Q: What does LDA give for Mn₈P₂Sb₅As in No. 8 (remark: doubtful: it includes the strain energy of another functional's geometry)?
A: The formation energy per atom is -0.07 eV per atom.

Q: What does r²SCAN+U+rVV10 give for Bi2FeO(SeO3)2Cl3 in P21/m?
A: The density-of-states mass md* for holes is 3.9 m_e, the hole effective density of states (Nv) at 300 K is 1.9e+20 per cm³ and the spacing between the uppermost valence band and the next one of like spin is 0.02 eV.

Q: What does AM05 give for Ru₂CoNiAl₄ in No. 65 (remark: doubtful: it includes the strain energy of another functional's geometry)?
A: The mixing energy relative to RuCoAl₂ and RuNiAl₂ in the P4/mmm structure is -8.710 meV atom⁻¹.

Task: estimate the PBEsol result for Ca3NiAl3Si2 in P-62m.
Answer: elastic stiffness coefficient c44 72.90 GPa, polycrystalline Poisson's ratio ν (Hill average) 0.185, isotropic aggregate VP 7.051 km/s, transverse wave speed cT in a polycrystalline solid 4.385 km/s and ΘD (elastic) 538.8 K

Task: estimate the r²SCAN+rVV10 result for Y6Sb5S in C2/m.
Answer: reflectance at a wavelength of 450 nm 37 %, reflectance at a wavelength of 550 nm 38 %, reflectance at a wavelength of 633 nm 38 % and reflectance at a wavelength of 650 nm 38 %

Task: estimate the r2SCAN result for Ag₂PdCl₄ (silver tetrachloropalladate) in No. 64.
Answer: position of the strongest infrared absorption band 313 cm-1, intensity of the strongest IR band 77.4 km/mol, infrared intensity sum 443 km/mol and frequency of the highest polar LO mode 325 cm-1

Task: estimate the r²SCAN+U result for KMnH₂BP₂O₉ in No. 14.
Answer: C44 27.3 GPa, C55 36.0 GPa, C66 22.6 GPa, C15 -0.5 GPa, C25 -4.5 GPa and C35 -0.5 GPa

Q: What does r2SCAN give for CoS in P63/m?
A: The bare plasma frequency ωpl is 1.74 eV, the vF,rms is 2.44 ×10⁵ m/s, the resistivity–mean free path product (ρλ) is 42.1 ×10⁻¹⁶ Ω m², the lowest plasma frequency ωp is 0.59 eV, the largest principal plasma frequency is 2.91 eV and the ρλ along the most favorable axis is 15.6 ×10⁻¹⁶ Ω m².